ZrMoS4 [Pmmn] (+2.4% uniaxial strain along [100]) was studied in HSE06+D3(BJ), where its strain-induced change in total energy equals 5.686 meV atom⁻¹ and its axial stress under uniaxial loading (tensile positive) equals 3.844 GPa.
Cl2OZn2 [Fddd] (uniaxial strain ∥ [001]: +1.5%) was studied in r2SCAN meta-GGA, where its strain-induced change in total energy equals 1.215 meV atom⁻¹ and its axial stress under uniaxial loading (tensile positive) equals 1.444 GPa.